compound; symmetry; method; result
Au₄In; P2₁/c; r2SCAN meta-GGA; "CIELAB lightness 86; a* (CIELAB colour) -1; colour coordinate b* 6; chroma C* 6"
Na₃WH₈; I4̄2m; r²SCAN shifted to the HSE06 gap; "refractive index at 589 nm (E ⊥ c) 1.94; refractive index at 589 nm for light polarized along c 1.85"